Formula	Symmetry	Functional	Unit cell volume [Å³]	Number of atoms in the cell
Pb2OI2	#11	r2SCAN+rVV10	675.0	20